DFT results

When the interface of Al0.375Ga0.625As0.6875P0.3125 with In0.3125Al0.6875As0.875P0.125, pseudomorphic on AlAs(001) is calculated with HSE06 + SOC, the conduction band offset of the second layer with respect to the first layer is -0.0631 eV, the valence band offset of the first layer with respect to the second layer is 0.0469 eV, the calculated band gap E_g of the first layer is 1.85 eV and the calculated band gap E_g of the second layer is 1.83 eV.
When In0.25Al0.75As0.4375P0.5625/In0.4375Al0.5625P on GaAs(001) is calculated with HSE06 + SOC, the conduction band offset of the second layer with respect to the first layer is -0.017 eV, the valence band offset of the first layer with respect to the second layer is 0.177 eV, the calculated band gap E_g of the first layer is 2.017 eV and the calculated band gap E_g of the second layer is 2.177 eV.
We ran HSE06 + SOC on the interface of Hg0.1875Zn0.375Mg0.4375Se with HgxCd1−xS (x = 0.6875), pseudomorphic on InP(001) and found that its conduction band offset of the second layer with respect to the first layer is -1.169 eV, its valence band offset of the first layer with respect to the second layer is -0.115 eV, its calculated band gap E_g of the first layer is 2.097 eV and its calculated band gap E_g of the second layer is 0.813 eV.
When the interface of Hg0.4375Zn0.25Cd0.3125Se with Cd0.25Mg0.75Se0.625Te0.375, pseudomorphic on ZnTe(001) is calculated with HSE06 + SOC, the conduction band offset of the second layer with respect to the first layer is 1.412 eV, the valence band offset of the first layer with respect to the second layer is 0.183 eV, the calculated band gap E_g of the first layer is 0.703 eV and the calculated band gap E_g of the second layer is 2.298 eV.
We ran HSE06 + SOC on the interface of In0.3125Al0.6875As0.8125Sb0.1875 with GaAs1−xSbx (x = 0.5), pseudomorphic on InP(001) and found that its conduction band offset of the second layer with respect to the first layer is -0.271 eV, its valence band offset of the first layer with respect to the second layer is -0.489 eV, its calculated band gap E_g of the first layer is 1.501 eV and its calculated band gap E_g of the second layer is 0.741 eV.
When GaSb/In0.75Ga0.25As on Al0.3125Ga0.6875Sb(001) is calculated with HSE06 + SOC, the conduction band offset of the second layer with respect to the first layer is -0.858 eV, the valence band offset of the first layer with respect to the second layer is 0.460 eV, the calculated band gap E_g of the first layer is 0.557 eV and the calculated band gap E_g of the second layer is 0.159 eV.
We ran HSE06 + SOC on Si0.875Ge0.03125Sn0.09375/Si0.28125Ge0.71875 on Ge(001) and found that its conduction band offset of the second layer with respect to the first layer is 0.434 eV, its valence band offset of the first layer with respect to the second layer is -0.242 eV, its calculated band gap E_g of the first layer is 0.582 eV and its calculated band gap E_g of the second layer is 0.774 eV.
We ran a dielectric-dependent hybrid + SOC on the interface of β-(InxGa1−x)2O3 (x = 0.25) with β-AlxIn1−xGaO3 (x = 0.5), pseudomorphic on β-Al0.5In0.5GaO3(010) and found that its conduction band offset of the second layer with respect to the first layer is 0.376 eV, its calculated band gap E_g of the first layer is 4.438 eV and its calculated band gap E_g of the second layer is 4.685 eV.
When the interface of InAs1−xSbx (x = 0.9375) with CdxMg1−xTe (x = 0.9375), pseudomorphic on InSb(110) is calculated with HSE06 + SOC (remark: a layer has next to no gap; this method failed a lab check: barrier for electrons), the conduction band offset of the second layer with respect to the first layer is 0.659 eV.
We ran HSE06 + SOC on Al0.0625Ga0.9375Sb/Al0.25Ga0.75Sb on InAs(001) and found that its conduction band offset of the second layer with respect to the first layer is 0.164 eV, its valence band offset of the first layer with respect to the second layer is 0.0827 eV, its calculated band gap E_g of the first layer is 0.652 eV and its calculated band gap E_g of the second layer is 0.898 eV.
We ran HSE06 + SOC on the interface of InxGa1−xAs (x = 0.1875) with AlAs1−xPx (x = 0.4375), pseudomorphic on GaAs(001) and found that its conduction band offset of the second layer with respect to the first layer is 0.077 eV, its valence band offset of the first layer with respect to the second layer is 0.802 eV, its calculated band gap E_g of the first layer is 1.035 eV and its calculated band gap E_g of the second layer is 1.914 eV.
We ran HSE06 + SOC on the interface of Al0.0625Ga0.9375As0.125Sb0.875 with Al0.5625Ga0.4375As0.3125Sb0.6875, pseudomorphic on InP0.8125Sb0.1875(001) and found that its conduction band offset of the second layer with respect to the first layer is 0.354 eV, its valence band offset of the first layer with respect to the second layer is 0.345 eV, its calculated band gap E_g of the first layer is 0.663 eV and its calculated band gap E_g of the second layer is 1.363 eV.